When As$_4$Ba$_2$Pd$_5$ (space group Fmmm) is calculated with r²SCAN, the formation energy relative to the convex hull is 64 meV/atom, the cohesive energy per atom is 4.02 eV/atom, the DOS(E$_F$) is 0.38 per eV per atom, the bare Sommerfeld coefficient is 10.0 mJ/(mol K²) and the volumetric mass density is 7.71 g/cm3.

We ran r²SCAN on Fe$_4$Pd$_5$Pt (space group P4/mmm) and found that its formation energy relative to the convex hull is 71 meV/atom, its cohesive energy per atom is 4.61 eV/atom, its DOS(E$_F$) is 0.67 per eV per atom, its bare Sommerfeld coefficient is 15.7 mJ/(mol K²), its volumetric mass density is 11.28 g/cm3 and its heat of formation with spin-orbit effects included is -0.120 eV/atom.

When Mo$_2$Si$_6$W (space group C222) is calculated with r²SCAN, the formation energy relative to the convex hull is 43 meV/atom, the cohesive energy per atom is 5.62 eV/atom, the DOS(E$_F$) is 0.007 per eV per atom, the bare Sommerfeld coefficient is 0.144 mJ/(mol K²), the volumetric mass density is 7.54 g/cm3 and the heat of formation with spin-orbit effects included is -0.366 eV/atom.

When IrTiV$_2$ (space group F$\bar{4}$3m) is calculated with r²SCAN, the formation energy relative to the convex hull is 49 meV/atom, the cohesive energy per atom is 5.85 eV/atom, the DOS(E$_F$) is 0.55 per eV per atom, the bare Sommerfeld coefficient is 5.20 mJ/(mol K²), the volumetric mass density is 10.04 g/cm3 and the heat of formation with spin-orbit effects included is -0.572 eV/atom.

We ran r²SCAN on Mo4Mn2Al3C3 (space group C2/c) and found that its formation energy relative to the convex hull is 83 meV/atom, its cohesive energy per atom is 5.37 eV/atom, its DOS(E$_F$) is 0.49 per eV per atom, its bare Sommerfeld coefficient is 13.8 mJ/(mol K²) and its volumetric mass density is 6.62 g/cm3.

We ran r²SCAN on CoFe$_4$ (space group I4/m) and found that its formation energy relative to the convex hull is 0.0 meV/atom, its cohesive energy per atom is 4.78 eV/atom, its DOS(E$_F$) is 0.46 per eV per atom, its bare Sommerfeld coefficient is 5.35 mJ/(mol K²) and its volumetric mass density is 8.12 g/cm3.

We ran r²SCAN on Pt$_6$ScSn (space group P4/mmm) and found that its formation energy relative to the convex hull is 0.0 meV/atom, its cohesive energy per atom is 5.94 eV/atom, its DOS(E$_F$) is 0.52 per eV per atom, its bare Sommerfeld coefficient is 9.76 mJ/(mol K²), its volumetric mass density is 17.28 g/cm3 and its heat of formation with spin-orbit effects included is -0.729 eV/atom.

We ran r²SCAN on Au$_3$Cu$_6$Ga (space group P2$_1$/m) and found that its formation energy relative to the convex hull is 30 meV/atom, its cohesive energy per atom is 3.69 eV/atom, its DOS(E$_F$) is 0.28 per eV per atom, its bare Sommerfeld coefficient is 6.6 mJ/(mol K²), its volumetric mass density is 12.63 g/cm3 and its heat of formation with spin-orbit effects included is -0.056 eV/atom.

We ran r2SCAN+rVV10 on AgHg$_2$InS$_4$ (space group Cm) and found that its formation energy relative to the convex hull is 42 meV/atom, its cohesive energy per atom is 2.81 eV/atom, its DOS(E$_F$) is 0.003 per eV per atom, its bare Sommerfeld coefficient is 0.064 mJ/(mol K²), its volumetric mass density is 6.27 g/cm3 and its heat of formation with spin-orbit effects included is -0.361 eV/atom.

We ran r2SCAN+rVV10 on Bi$_3$MnRh (space group Cmmm) and found that its formation energy relative to the convex hull is 22 meV/atom, its cohesive energy per atom is 3.55 eV/atom, its DOS(E$_F$) is 0.38 per eV per atom, its bare Sommerfeld coefficient is 4.45 mJ/(mol K²), its volumetric mass density is 10.41 g/cm3 and its heat of formation with spin-orbit effects included is -0.124 eV/atom.

We ran r²SCAN on Fe2CoPt2 (space group C2/m) and found that its formation energy relative to the convex hull is 72 meV/atom, its cohesive energy per atom is 5.31 eV/atom, its DOS(E$_F$) is 0.55 per eV per atom, its bare Sommerfeld coefficient is 6.45 mJ/(mol K²), its volumetric mass density is 13.88 g/cm3 and its heat of formation with spin-orbit effects included is -0.216 eV/atom.

We ran r²SCAN on AuLuSi (space group P$\bar{6}$m2) and found that its formation energy relative to the convex hull is 0.0 meV/atom, its cohesive energy per atom is 4.96 eV/atom, its DOS(E$_F$) is 0.14 per eV per atom, its bare Sommerfeld coefficient is 0.99 mJ/(mol K²), its volumetric mass density is 11.66 g/cm3 and its heat of formation with spin-orbit effects included is -0.856 eV/atom.

We ran r²SCAN on CSScZr (space group P$\bar{3}$m1) and found that its formation energy relative to the convex hull is 30 meV/atom, its cohesive energy per atom is 6.62 eV/atom, its DOS(E$_F$) is 0.23 per eV per atom, its bare Sommerfeld coefficient is 2.20 mJ/(mol K²) and its volumetric mass density is 4.84 g/cm3.

We ran r²SCAN on Ga$_3$Mg$_4$Pd (space group Pmm2) and found that its formation energy relative to the convex hull is 30 meV/atom, its cohesive energy per atom is 2.74 eV/atom, its DOS(E$_F$) is 0.30 per eV per atom, its bare Sommerfeld coefficient is 5.60 mJ/(mol K²) and its volumetric mass density is 4.71 g/cm3.

When Ba6Te3SI2 (space group C2/m) is calculated with r2SCAN+rVV10, the formation energy relative to the convex hull is 25 meV/atom, the cohesive energy per atom is 4.23 eV/atom, the DOS(E$_F$) is 0.36 per eV per atom, the bare Sommerfeld coefficient is 10.1 mJ/(mol K²), the volumetric mass density is 5.10 g/cm3 and the heat of formation with spin-orbit effects included is -1.990 eV/atom.

We ran r²SCAN on Cu$_2$NbSi$_4$Zr (space group P4mm) and found that its formation energy relative to the convex hull is 19 meV/atom, its cohesive energy per atom is 5.32 eV/atom, its DOS(E$_F$) is 0.18 per eV per atom, its bare Sommerfeld coefficient is 3.36 mJ/(mol K²) and its volumetric mass density is 5.98 g/cm3.

When MnAs4 (space group C2/m) is calculated with r²SCAN, the formation energy relative to the convex hull is 74 meV/atom, the cohesive energy per atom is 3.05 eV/atom, the DOS(E$_F$) is 0.35 per eV per atom, the bare Sommerfeld coefficient is 4.10 mJ/(mol K²) and the volumetric mass density is 5.47 g/cm3.

We ran r²SCAN on B2 AuMg (space group Pm$\bar{3}$m) and found that its formation energy relative to the convex hull is 0.0 meV/atom, its cohesive energy per atom is 3.18 eV/atom, its DOS(E$_F$) is 0.27 per eV per atom, its bare Sommerfeld coefficient is 1.26 mJ/(mol K²), its volumetric mass density is 10.5 g/cm3 and its heat of formation with spin-orbit effects included is -0.618 eV/atom.

When CoIrRh$_2$ (space group Cm) is calculated with r²SCAN, the formation energy relative to the convex hull is 41 meV/atom, the cohesive energy per atom is 5.67 eV/atom, the DOS(E$_F$) is 0.98 per eV per atom, the bare Sommerfeld coefficient is 9.20 mJ/(mol K²), the volumetric mass density is 14.28 g/cm3 and the heat of formation with spin-orbit effects included is 0.006 eV/atom.

We ran r²SCAN on Y4ZrAg5 (space group P4/mmm) and found that its formation energy relative to the convex hull is 47 meV/atom, its cohesive energy per atom is 3.89 eV/atom, its DOS(E$_F$) is 0.56 per eV per atom, its bare Sommerfeld coefficient is 13.2 mJ/(mol K²) and its volumetric mass density is 7.10 g/cm3.

When CPtTa$_2$ (space group R$\bar{3}$m) is calculated with r²SCAN, the formation energy relative to the convex hull is 102 meV/atom, the cohesive energy per atom is 7.95 eV/atom, the DOS(E$_F$) is 0.61 per eV per atom, the bare Sommerfeld coefficient is 5.80 mJ/(mol K²), the volumetric mass density is 16.67 g/cm3 and the heat of formation with spin-orbit effects included is -0.650 eV/atom.

We ran r²SCAN on Ni$_9$SrZn$_4$ (space group I4/mcm) and found that its formation energy relative to the convex hull is 0.0 meV/atom, its cohesive energy per atom is 3.71 eV/atom, its DOS(E$_F$) is 0.74 per eV per atom, its bare Sommerfeld coefficient is 24.5 mJ/(mol K²) and its volumetric mass density is 7.92 g/cm3.

When Al$_5$LaRh$_2$ (space group Immm) is calculated with r²SCAN, the formation energy relative to the convex hull is 40 meV/atom, the cohesive energy per atom is 4.93 eV/atom, the DOS(E$_F$) is 0.42 per eV per atom, the bare Sommerfeld coefficient is 7.84 mJ/(mol K²) and the volumetric mass density is 5.45 g/cm3.

We ran r²SCAN on Ra4LuIr3O12 (space group R-3m) and found that its formation energy relative to the convex hull is 0.0 meV/atom, its cohesive energy per atom is 5.47 eV/atom, its DOS(E$_F$) is 0.37 per eV per atom, its bare Sommerfeld coefficient is 17.4 mJ/(mol K²), its volumetric mass density is 10.25 g/cm3 and its heat of formation with spin-orbit effects included is -2.200 eV/atom.

When Ba6RhPd2Au (space group R3) is calculated with r²SCAN, the formation energy relative to the convex hull is 43 meV/atom, the cohesive energy per atom is 3.37 eV/atom, the DOS(E$_F$) is 0.55 per eV per atom, the bare Sommerfeld coefficient is 12.9 mJ/(mol K²), the volumetric mass density is 5.56 g/cm3 and the heat of formation with spin-orbit effects included is -0.434 eV/atom.

When Au5As (space group Amm2) is calculated with r²SCAN, the formation energy relative to the convex hull is 147 meV/atom, the cohesive energy per atom is 3.20 eV/atom, the DOS(E$_F$) is 0.25 per eV per atom, the bare Sommerfeld coefficient is 3.60 mJ/(mol K²), the volumetric mass density is 16.44 g/cm3 and the heat of formation with spin-orbit effects included is 0.140 eV/atom.

When AgS$_6$Zr$_3$ (space group R$\bar{3}$) is calculated with r²SCAN, the formation energy relative to the convex hull is 39 meV/atom, the cohesive energy per atom is 5.34 eV/atom, the DOS(E$_F$) is 0.32 per eV per atom, the bare Sommerfeld coefficient is 7.6 mJ/(mol K²) and the volumetric mass density is 4.28 g/cm3.

When MgMo6Te6 (space group C2/m) is calculated with r2SCAN+rVV10, the formation energy relative to the convex hull is 0.0 meV/atom, the cohesive energy per atom is 4.42 eV/atom, the DOS(E$_F$) is 0.16 per eV per atom, the bare Sommerfeld coefficient is 4.8 mJ/(mol K²), the volumetric mass density is 6.91 g/cm3 and the heat of formation with spin-orbit effects included is -0.350 eV/atom.

We ran r²SCAN on NbPdPt (space group Pmmm) and found that its formation energy relative to the convex hull is 32 meV/atom, its cohesive energy per atom is 6.02 eV/atom, its DOS(E$_F$) is 0.58 per eV per atom, its bare Sommerfeld coefficient is 4.14 mJ/(mol K²), its volumetric mass density is 13.91 g/cm3 and its heat of formation with spin-orbit effects included is -0.609 eV/atom.

When BrPa$_2$Se$_4$ (space group Ima2) is calculated with r2SCAN+rVV10, the formation energy relative to the convex hull is 35 meV/atom, the cohesive energy per atom is 5.26 eV/atom, the DOS(E$_F$) is 0.25 per eV per atom, the bare Sommerfeld coefficient is 4.13 mJ/(mol K²), the volumetric mass density is 7.15 g/cm3 and the heat of formation with spin-orbit effects included is -1.555 eV/atom.

When S$_5$SbSnSr$_2$ (space group Cmc2$_1$) is calculated with r2SCAN+rVV10, the formation energy relative to the convex hull is 92 meV/atom, the cohesive energy per atom is 4.11 eV/atom, the DOS(E$_F$) is 0.20 per eV per atom, the bare Sommerfeld coefficient is 4.23 mJ/(mol K²), the volumetric mass density is 4.23 g/cm3 and the heat of formation with spin-orbit effects included is -1.271 eV/atom.

We ran r²SCAN on Sc2Au3Al5 (space group Cmc21) and found that its formation energy relative to the convex hull is 0.0 meV/atom, its cohesive energy per atom is 4.29 eV/atom, its DOS(E$_F$) is 0.28 per eV per atom, its bare Sommerfeld coefficient is 6.6 mJ/(mol K²), its volumetric mass density is 7.64 g/cm3 and its heat of formation with spin-orbit effects included is -0.703 eV/atom.